compound, space group, system, method, transition level above valence band (+1/0) [eV], transition level below conduction band (+1/0) [eV]
NaGaO2 (sodium gallate), #33, Na self-interstitial, HSE06, 4.53, 0.13